Q: What does HSE06 with spin–orbit coupling give for free holes in KYGeS₄ in P2₁?
A: The Seebeck coefficient at 900 K and a carrier concentration of 1e+18 cm⁻³ is 705 μV/K, the Seebeck coefficient at 900 K and a carrier concentration of 1e+19 cm⁻³ is 507 μV/K, the Seebeck coefficient at 900 K and a carrier concentration of 1e+20 cm⁻³ is 311 μV/K and the Seebeck coefficient at 900 K and a carrier concentration of 1e+21 cm⁻³ is 134 μV/K.

Q: What does r2SCAN with spin–orbit coupling give for positive charge carriers (holes) in BaZrV$_{2}$O$_{8}$ in P$\bar{3}$m1, trigonal?
A: The Seebeck coefficient at 900 K and a carrier concentration of 1e+18 cm⁻³ is 802 μV/K, the Seebeck coefficient at 900 K and a carrier concentration of 1e+19 cm⁻³ is 604 μV/K, the Seebeck coefficient at 900 K and a carrier concentration of 1e+20 cm⁻³ is 407 μV/K and the Seebeck coefficient at 900 K and a carrier concentration of 1e+21 cm⁻³ is 221 μV/K.

Task: estimate the HSE06 with spin–orbit coupling result for electrons in Rb2AgPS4 in P-1.
Answer: Seebeck coefficient at 900 K and a carrier concentration of 1e+18 cm⁻³ -697 μV/K, Seebeck coefficient at 900 K and a carrier concentration of 1e+19 cm⁻³ -499 μV/K, Seebeck coefficient at 900 K and a carrier concentration of 1e+20 cm⁻³ -303 μV/K and Seebeck coefficient at 900 K and a carrier concentration of 1e+21 cm⁻³ -122 μV/K

Task: estimate the r2SCAN with spin–orbit coupling result for electrons as charge carriers in ordered W$_{0.75}$Mo$_{0.25}$SeS in P3m1, trigonal (remark: The undoped crystal's own electrons and holes change the coefficient by 10 μV/K or more up to 10¹⁸ per cm³ at 900 K, and the second set's often at heavier doping and lower temperature too. Those values hang on the gap, and on giving electrons and holes the same relaxation time. r2SCAN usually makes a gap too narrow. HSE06 gives these bands a gap of 0.95 eV).
Answer: Seebeck coefficient at 900 K and a carrier concentration of 1e+18 cm⁻³ -338 μV/K, Seebeck coefficient at 900 K and a carrier concentration of 1e+19 cm⁻³ -426 μV/K, Seebeck coefficient at 900 K and a carrier concentration of 1e+20 cm⁻³ -245 μV/K and Seebeck coefficient at 900 K and a carrier concentration of 1e+21 cm⁻³ -108 μV/K

Task: estimate the HSE06 with spin–orbit coupling result for holes in Tl3ScF6 in Fm-3m.
Answer: Seebeck coefficient at 900 K and a carrier concentration of 1e+18 cm⁻³ 784 μV/K, Seebeck coefficient at 900 K and a carrier concentration of 1e+19 cm⁻³ 585 μV/K, Seebeck coefficient at 900 K and a carrier concentration of 1e+20 cm⁻³ 387 μV/K and Seebeck coefficient at 900 K and a carrier concentration of 1e+21 cm⁻³ 187 μV/K

Q: What does HSE06 with spin–orbit coupling give for positive charge carriers (holes) in SrSn$_{4}$Te$_{5}$ in Immm, orthorhombic?
A: The Seebeck coefficient at 900 K and a carrier concentration of 1e+18 cm⁻³ is 161 μV/K, the Seebeck coefficient at 900 K and a carrier concentration of 1e+19 cm⁻³ is 346 μV/K, the Seebeck coefficient at 900 K and a carrier concentration of 1e+20 cm⁻³ is 213 μV/K and the Seebeck coefficient at 900 K and a carrier concentration of 1e+21 cm⁻³ is 86 μV/K.

Q: What does HSE06 with spin–orbit coupling give for positive charge carriers (holes) in Sr$_{2}$Hf$_{7}$O$_{16}$ in R$\bar{3}$, rhombohedral?
A: The Seebeck coefficient at 900 K and a carrier concentration of 1e+18 cm⁻³ is 780 μV/K, the Seebeck coefficient at 900 K and a carrier concentration of 1e+19 cm⁻³ is 582 μV/K, the Seebeck coefficient at 900 K and a carrier concentration of 1e+20 cm⁻³ is 384 μV/K and the Seebeck coefficient at 900 K and a carrier concentration of 1e+21 cm⁻³ is 192 μV/K.

Q: What does r2SCAN with spin–orbit coupling give for electrons as charge carriers in C$_{8}$H$_{8}$O$_{4}$Zn in P$\bar{1}$, triclinic?
A: The Seebeck coefficient at 900 K and a carrier concentration of 1e+18 cm⁻³ is -662 μV/K, the Seebeck coefficient at 900 K and a carrier concentration of 1e+19 cm⁻³ is -464 μV/K, the Seebeck coefficient at 900 K and a carrier concentration of 1e+20 cm⁻³ is -266 μV/K and the Seebeck coefficient at 900 K and a carrier concentration of 1e+21 cm⁻³ is -76 μV/K.

Q: What does HSE06 with spin–orbit coupling give for positive charge carriers (holes) in Ag$_{2}$GeF$_{6}$ in P2$_{1}$/c, monoclinic (remark: The holes are so heavy that they may hop rather than move in bands, which the calculation assumes)?
A: The Seebeck coefficient at 900 K and a carrier concentration of 1e+18 cm⁻³ is 897 μV/K, the Seebeck coefficient at 900 K and a carrier concentration of 1e+19 cm⁻³ is 698 μV/K, the Seebeck coefficient at 900 K and a carrier concentration of 1e+20 cm⁻³ is 500 μV/K and the Seebeck coefficient at 900 K and a carrier concentration of 1e+21 cm⁻³ is 300 μV/K.

Task: estimate the HSE06 with spin–orbit coupling result for positive charge carriers (holes) in InCl in Cmcm, orthorhombic.
Answer: Seebeck coefficient at 900 K and a carrier concentration of 1e+18 cm⁻³ 584 μV/K, Seebeck coefficient at 900 K and a carrier concentration of 1e+19 cm⁻³ 386 μV/K, Seebeck coefficient at 900 K and a carrier concentration of 1e+20 cm⁻³ 193 μV/K and Seebeck coefficient at 900 K and a carrier concentration of 1e+21 cm⁻³ 41 μV/K

Q: What does r2SCAN with spin–orbit coupling give for positive charge carriers (holes) in NaBaBO$_{3}$ in C2/m, monoclinic (remark: The holes are so heavy that they may hop rather than move in bands, which the calculation assumes)?
A: The Seebeck coefficient at 900 K and a carrier concentration of 1e+18 cm⁻³ is 840 μV/K, the Seebeck coefficient at 900 K and a carrier concentration of 1e+19 cm⁻³ is 642 μV/K, the Seebeck coefficient at 900 K and a carrier concentration of 1e+20 cm⁻³ is 444 μV/K and the Seebeck coefficient at 900 K and a carrier concentration of 1e+21 cm⁻³ is 246 μV/K.

Q: What does r2SCAN with spin–orbit coupling give for electrons in Rb3Er(PO4)2 in P-3m1?
A: The Seebeck coefficient at 900 K and a carrier concentration of 1e+18 cm⁻³ is -537 μV/K, the Seebeck coefficient at 900 K and a carrier concentration of 1e+19 cm⁻³ is -340 μV/K and the Seebeck coefficient at 900 K and a carrier concentration of 1e+20 cm⁻³ is -159 μV/K.

Task: estimate the HSE06 with spin–orbit coupling result for positive charge carriers (holes) in C$_{6}$H$_{5}$O$_{3}$PSn in Cc, monoclinic (remark: The holes are so heavy that they may hop rather than move in bands, which the calculation assumes).
Answer: Seebeck coefficient at 900 K and a carrier concentration of 1e+18 cm⁻³ 805 μV/K, Seebeck coefficient at 900 K and a carrier concentration of 1e+19 cm⁻³ 607 μV/K, Seebeck coefficient at 900 K and a carrier concentration of 1e+20 cm⁻³ 408 μV/K and Seebeck coefficient at 900 K and a carrier concentration of 1e+21 cm⁻³ 208 μV/K

Q: What does HSE06 with spin–orbit coupling give for electrons in Pt2GeO6 in C2/m?
A: The Seebeck coefficient at 900 K and a carrier concentration of 1e+18 cm⁻³ is -681 μV/K, the Seebeck coefficient at 900 K and a carrier concentration of 1e+19 cm⁻³ is -484 μV/K, the Seebeck coefficient at 900 K and a carrier concentration of 1e+20 cm⁻³ is -293 μV/K and the Seebeck coefficient at 900 K and a carrier concentration of 1e+21 cm⁻³ is -144 μV/K.

Task: estimate the HSE06 with spin–orbit coupling result for positive charge carriers (holes) in Bi$_{2}$S$_{3}$ in C2/m, monoclinic.
Answer: Seebeck coefficient at 900 K and a carrier concentration of 1e+18 cm⁻³ -71 μV/K, Seebeck coefficient at 900 K and a carrier concentration of 1e+19 cm⁻³ 392 μV/K, Seebeck coefficient at 900 K and a carrier concentration of 1e+20 cm⁻³ 264 μV/K and Seebeck coefficient at 900 K and a carrier concentration of 1e+21 cm⁻³ 108 μV/K

Task: estimate the HSE06 with spin–orbit coupling result for electrons in RbSb4F13 in I4/m.
Answer: Seebeck coefficient at 900 K and a carrier concentration of 1e+18 cm⁻³ -744 μV/K, Seebeck coefficient at 900 K and a carrier concentration of 1e+19 cm⁻³ -545 μV/K, Seebeck coefficient at 900 K and a carrier concentration of 1e+20 cm⁻³ -348 μV/K and Seebeck coefficient at 900 K and a carrier concentration of 1e+21 cm⁻³ -157 μV/K

Q: What does r2SCAN with spin–orbit coupling give for electrons as charge carriers in La$_{3}$AgGeS$_{7}$ in P6$_{3}$, hexagonal?
A: The Seebeck coefficient at 900 K and a carrier concentration of 1e+18 cm⁻³ is -694 μV/K, the Seebeck coefficient at 900 K and a carrier concentration of 1e+19 cm⁻³ is -496 μV/K, the Seebeck coefficient at 900 K and a carrier concentration of 1e+20 cm⁻³ is -299 μV/K and the Seebeck coefficient at 900 K and a carrier concentration of 1e+21 cm⁻³ is -111 μV/K.

Q: What does r2SCAN with spin–orbit coupling give for positive charge carriers (holes) in CsCuF$_{4}$ in I4/mcm, tetragonal (remark: The holes are so heavy that they may hop rather than move in bands, which the calculation assumes)?
A: The Seebeck coefficient at 900 K and a carrier concentration of 1e+18 cm⁻³ is 893 μV/K, the Seebeck coefficient at 900 K and a carrier concentration of 1e+19 cm⁻³ is 696 μV/K, the Seebeck coefficient at 900 K and a carrier concentration of 1e+20 cm⁻³ is 498 μV/K and the Seebeck coefficient at 900 K and a carrier concentration of 1e+21 cm⁻³ is 299 μV/K.

Task: estimate the r2SCAN with spin–orbit coupling result for positive charge carriers (holes) in LaYO$_{3}$ in Imma, orthorhombic.
Answer: Seebeck coefficient at 900 K and a carrier concentration of 1e+18 cm⁻³ 818 μV/K, Seebeck coefficient at 900 K and a carrier concentration of 1e+19 cm⁻³ 620 μV/K, Seebeck coefficient at 900 K and a carrier concentration of 1e+20 cm⁻³ 423 μV/K and Seebeck coefficient at 900 K and a carrier concentration of 1e+21 cm⁻³ 238 μV/K

Task: estimate the r2SCAN with spin–orbit coupling result for electrons in Mg(H2PO4)2·2H2O in P21/c.
Answer: Seebeck coefficient at 900 K and a carrier concentration of 1e+18 cm⁻³ -548 μV/K, Seebeck coefficient at 900 K and a carrier concentration of 1e+19 cm⁻³ -351 μV/K and Seebeck coefficient at 900 K and a carrier concentration of 1e+20 cm⁻³ -167 μV/K

Task: estimate the r2SCAN with spin–orbit coupling result for positive charge carriers (holes) in Rb$_{2}$CuCl$_{3}$ in Pnma, orthorhombic (remark: The holes are so heavy that they may hop rather than move in bands, which the calculation assumes).
Answer: Seebeck coefficient at 900 K and a carrier concentration of 1e+18 cm⁻³ 851 μV/K, Seebeck coefficient at 900 K and a carrier concentration of 1e+19 cm⁻³ 652 μV/K, Seebeck coefficient at 900 K and a carrier concentration of 1e+20 cm⁻³ 454 μV/K and Seebeck coefficient at 900 K and a carrier concentration of 1e+21 cm⁻³ 257 μV/K

Task: estimate the r2SCAN with spin–orbit coupling result for electrons as charge carriers in Hg$_{2}$BeTe$_{3}$ in Cmc2$_{1}$, orthorhombic (remark: The undoped crystal's own electrons and holes change the coefficient by 10 μV/K or more up to 10¹⁸ per cm³ at 900 K, and the second set's often at heavier doping and lower temperature too. Those values hang on the gap, and on giving electrons and holes the same relaxation time. r2SCAN usually makes a gap too narrow. HSE06 gives these bands a gap of 0.93 eV).
Answer: Seebeck coefficient at 900 K and a carrier concentration of 1e+18 cm⁻³ -352 μV/K, Seebeck coefficient at 900 K and a carrier concentration of 1e+19 cm⁻³ -228 μV/K and Seebeck coefficient at 900 K and a carrier concentration of 1e+20 cm⁻³ -146 μV/K

Task: estimate the HSE06 with spin–orbit coupling result for positive charge carriers (holes) in TlPO$_{3}$ in P2$_{1}$/c, monoclinic.
Answer: Seebeck coefficient at 900 K and a carrier concentration of 1e+18 cm⁻³ 841 μV/K, Seebeck coefficient at 900 K and a carrier concentration of 1e+19 cm⁻³ 642 μV/K, Seebeck coefficient at 900 K and a carrier concentration of 1e+20 cm⁻³ 444 μV/K and Seebeck coefficient at 900 K and a carrier concentration of 1e+21 cm⁻³ 244 μV/K

Q: What does r2SCAN with spin–orbit coupling give for electrons as charge carriers in ScP$_{3}$O$_{9}$ in Cc, monoclinic (remark: The electrons are so heavy that they may hop rather than move in bands, which the calculation assumes)?
A: The Seebeck coefficient at 900 K and a carrier concentration of 1e+18 cm⁻³ is -827 μV/K, the Seebeck coefficient at 900 K and a carrier concentration of 1e+19 cm⁻³ is -629 μV/K, the Seebeck coefficient at 900 K and a carrier concentration of 1e+20 cm⁻³ is -430 μV/K and the Seebeck coefficient at 900 K and a carrier concentration of 1e+21 cm⁻³ is -232 μV/K.

Q: What does r2SCAN with spin–orbit coupling give for electrons as charge carriers in SrMg$_{2}$Bi$_{2}$ in P$\bar{3}$m1, trigonal (remark: The undoped crystal's own electrons and holes change the coefficient by 10 μV/K or more up to 10¹⁸ per cm³ at 600 K and up to 10¹⁹ at 900 K, and the second set's often at heavier doping and lower temperature too. Those values hang on the gap, and on giving electrons and holes the same relaxation time. r2SCAN usually makes a gap too narrow. HSE06 gives these bands a gap of 0.50 eV)?
A: The Seebeck coefficient at 900 K and a carrier concentration of 1e+18 cm⁻³ is -217 μV/K, the Seebeck coefficient at 900 K and a carrier concentration of 1e+19 cm⁻³ is -437 μV/K, the Seebeck coefficient at 900 K and a carrier concentration of 1e+20 cm⁻³ is -272 μV/K and the Seebeck coefficient at 900 K and a carrier concentration of 1e+21 cm⁻³ is -103 μV/K.

Q: What does HSE06 with spin–orbit coupling give for positive charge carriers (holes) in RbLuSe$_{2}$ in R$\bar{3}$m, rhombohedral?
A: The Seebeck coefficient at 900 K and a carrier concentration of 1e+18 cm⁻³ is 603 μV/K, the Seebeck coefficient at 900 K and a carrier concentration of 1e+19 cm⁻³ is 406 μV/K, the Seebeck coefficient at 900 K and a carrier concentration of 1e+20 cm⁻³ is 220 μV/K and the Seebeck coefficient at 900 K and a carrier concentration of 1e+21 cm⁻³ is 89 μV/K.

Task: estimate the HSE06 with spin–orbit coupling result for electrons in SrF4 in C2/m (remark: The electrons are so heavy that they may hop rather than move in bands, which the calculation assumes).
Answer: Seebeck coefficient at 900 K and a carrier concentration of 1e+18 cm⁻³ -900 μV/K, Seebeck coefficient at 900 K and a carrier concentration of 1e+19 cm⁻³ -702 μV/K, Seebeck coefficient at 900 K and a carrier concentration of 1e+20 cm⁻³ -503 μV/K and Seebeck coefficient at 900 K and a carrier concentration of 1e+21 cm⁻³ -302 μV/K

Task: estimate the r2SCAN with spin–orbit coupling result for electrons as charge carriers in CuAuTeSe$_{3}$ in P2$_{1}$/m, monoclinic (remark: The undoped crystal's own electrons and holes change the coefficient by 10 μV/K or more up to 10¹⁹ per cm³ at 300 K, up to 10²⁰ at 600 K and up to 10²⁰ at 900 K, and the second set's often at heavier doping and lower temperature too. Those values hang on the gap, and on giving electrons and holes the same relaxation time. r2SCAN usually makes a gap too narrow. HSE06 gives these bands a gap of 0.37 eV).
Answer: Seebeck coefficient at 900 K and a carrier concentration of 1e+18 cm⁻³ -25 μV/K, Seebeck coefficient at 900 K and a carrier concentration of 1e+19 cm⁻³ -38 μV/K and Seebeck coefficient at 900 K and a carrier concentration of 1e+20 cm⁻³ -116 μV/K

Q: What does HSE06 with spin–orbit coupling give for electrons in K2NaAlF6 in Fm-3m?
A: The Seebeck coefficient at 900 K and a carrier concentration of 1e+18 cm⁻³ is -555 μV/K, the Seebeck coefficient at 900 K and a carrier concentration of 1e+19 cm⁻³ is -358 μV/K and the Seebeck coefficient at 900 K and a carrier concentration of 1e+20 cm⁻³ is -173 μV/K.

Q: What does HSE06 with spin–orbit coupling give for positive charge carriers (holes) in zinc-blende ZnTe?
A: The Seebeck coefficient at 900 K and a carrier concentration of 1e+18 cm⁻³ is 604 μV/K, the Seebeck coefficient at 900 K and a carrier concentration of 1e+19 cm⁻³ is 406 μV/K, the Seebeck coefficient at 900 K and a carrier concentration of 1e+20 cm⁻³ is 218 μV/K and the Seebeck coefficient at 900 K and a carrier concentration of 1e+21 cm⁻³ is 83 μV/K.

Task: estimate the HSE06 with spin–orbit coupling result for holes in KF in Fm-3m (remark: The holes are so heavy that they may hop rather than move in bands, which the calculation assumes).
Answer: Seebeck coefficient at 900 K and a carrier concentration of 1e+18 cm⁻³ 998 μV/K, Seebeck coefficient at 900 K and a carrier concentration of 1e+19 cm⁻³ 799 μV/K, Seebeck coefficient at 900 K and a carrier concentration of 1e+20 cm⁻³ 601 μV/K and Seebeck coefficient at 900 K and a carrier concentration of 1e+21 cm⁻³ 402 μV/K

Task: estimate the r2SCAN with spin–orbit coupling result for positive charge carriers (holes) in ordered SrTe$_{0.8}$S$_{0.2}$ in I4/mmm, tetragonal.
Answer: Seebeck coefficient at 900 K and a carrier concentration of 1e+18 cm⁻³ 588 μV/K, Seebeck coefficient at 900 K and a carrier concentration of 1e+19 cm⁻³ 391 μV/K, Seebeck coefficient at 900 K and a carrier concentration of 1e+20 cm⁻³ 208 μV/K and Seebeck coefficient at 900 K and a carrier concentration of 1e+21 cm⁻³ 81 μV/K